orthorhombic Zr2TiNi2 in Immm by r2SCAN => σ_abs/V for a small spherical nanoparticle in water at λ = 400–700 nm 15 μm²/μm³, σ_abs/V for a small spherical nanoparticle in water at λ = 700–1350 nm 4.4 μm²/μm³
hexagonal PuB2 in P6/mmm by r2SCAN => σ_abs/V for a small spherical nanoparticle in water at λ = 400–700 nm 15 μm²/μm³, σ_abs/V for a small spherical nanoparticle in water at λ = 700–1350 nm 4.7 μm²/μm³
C11b Zr2Pd by r2SCAN => σ_abs/V for a small spherical nanoparticle in water at λ = 400–700 nm 14 μm²/μm³, σ_abs/V for a small spherical nanoparticle in water at λ = 700–1350 nm 3.8 μm²/μm³
tetragonal Mg3Rh2Au in P4/mmm by r2SCAN => σ_abs/V for a small spherical nanoparticle in water at λ = 400–700 nm 21 μm²/μm³, σ_abs/V for a small spherical nanoparticle in water at λ = 700–1350 nm 4.2 μm²/μm³